[PBEsol] fcc tungsten: cell volume (4 atoms) = 63.94 Å³, volume per atom = 15.98 Å³
[r2SCAN] Co2Si (Fm-3m): unit-cell volume (Z = 4) = 142.7 Å³
[PBEsol] MgLi2Br4 (Cmmm): cell volume V = 320.6 Å³, number of formula units Z = 2
[LDA] HgCd2ZnS3Se (Pm): unit-cell volume = 189.5 Å³, number of atoms in the cell = 8, volume per atom = 23.69 Å³
[r2SCAN+rVV10] wurtzite gallium antimonide (P63mc): volume of the conventional unit cell = 113.6 Å³, number of atoms in the cell = 4
[PBE] rock-salt hafnium carbide (Fm-3m): volume of the conventional unit cell = 100.3 Å³, number of atoms in the cell = 8
[OFR2] rock-salt mercury selenide (Fm-3m): unit cell volume = 184.6 Å³, number of atoms in the cell = 8, volume per atom = 23.07 Å³
[r2SCAN] beryllium fluoride (P63/mmc): volume of the conventional unit cell (18 atoms) = 334.6 Å³
[optB88-vdW] WMoS2Te2 (P-6m2): unit-cell volume = 134.7 Å³, number of atoms in the cell = 6
[optB88-vdW] Ca2Au2AsBi (P3m1): volume of the unit cell = 148.6 Å³, number of formula units Z = 1
[r2SCAN+rVV10] NbTaGe2As6 (C2/m): unit cell volume (160 atoms) = 3261 Å³
[SevenNet-l3i5 (machine-learned potential)] A15 trimolybdenum silicide: volume of the conventional unit cell = 119.1 Å³, number of atoms in the cell = 8, volume per atom = 14.89 Å³
[r2SCAN] Ni2Sr (Fd-3m): unit-cell volume = 397.7 Å³, number of formula units Z = 8, volume per atom = 16.57 Å³
[PBE] LaTiO3Se (C2/m): conventional cell volume = 415.9 Å³, number of formula units Z = 4, volume per atom = 17.33 Å³
[SevenNet-0 (machine-learned potential)] NbTa3N4 (C2): unit-cell volume = 176.1 Å³, number of formula units Z = 2
[PBEsol] CdMg2CaO4 (Cmmm): unit-cell volume = 185.4 Å³, number of atoms in the cell = 16